Calculated properties

Q: What does r2SCAN give for HoPdGa2 in Cmcm?
A: The mean Bader charge (Ho) is 1.59 e, the mean Bader charge (Pd) is -1.15 e and the mean Bader charge (Ga) is -0.22 e.

Q: What does r2SCAN+rVV10 give for NaBiIn4S8 in R3m?
A: The mean electron mass is 0.18 m_e.

Task: estimate the r2SCAN result for LuThPt2 in Amm2.
Answer: mean Bader basin volume (Lu) 14.9 Å³, mean Bader basin volume (Th) 21.4 Å³ and mean Bader basin volume (Pt) 27.2 Å³

Q: What does r2SCAN+rVV10 give for CsSm2CuSe4 in Cmcm?
A: The bulk modulus is 50 GPa.

Task: estimate the r2SCAN result for ScW4B in Cmcm.
Answer: density 14.29 g/cm³, energy above competing phases 55 meV/atom, cohesive energy 7.19 eV/atom and states at Fermi level 0.37 per eV per atom

Q: What does LDA give for Fe4Ag5 in I4/mmm (remark: doubtful: it includes the strain energy of another functional's geometry)?
A: The energy of formation is 0.37 eV/atom.

Q: What does r2SCAN give for AgAu3Zn in P-1?
A: The mean interband ε2 from 800 to 2500 nm is 36.

Q: What does MACE-MPA-0 (machine-learned potential) give for Ga2AsSb in P3m1 (+1.2% uniaxial strain along [11-20])?
A: The volume is 27.0 Å³/atom.

Q: What does r2SCAN+rVV10 give for trigonal PtSe2(0001) deposited on cubic ZrMo2(111)?
A: The work of separation is 2.60 J/m², the shortest distance across is 2.53 Å and the contact potential is 2.02 eV.

Task: estimate the r2SCAN result for the Mg2TiRh5B2(110) surface in P4/mbm (terminated by half a layer of Ti, with MgRh2 beneath).
Answer: tensile surface stress averaged over directions 2.6 N/m

Task: estimate the r2SCAN result for CrZn4 in I4/m.
Answer: resistivity times mean free path along worst axis 12.8 ×10⁻¹⁶ Ω m² and spin polarisation of current -15 %

Task: estimate the r2SCAN result for the (10-13) surface of YAl2Si2 in P-3m1.
Answer: surface energy 0.89 J/m2